intermetallic FeCo$_3$Be$_4$ (Im$\bar{3}$m, #229) was studied in DFT-r2SCAN, where its unit cell volume (16 atoms) equals 140.5 Å³.
Within GFN1-xTB (tight binding), BeTe (beryllium telluride) (Fm$\bar{3}$m, #225) is found to have a cell volume (8 atoms) of 139.3 Å³.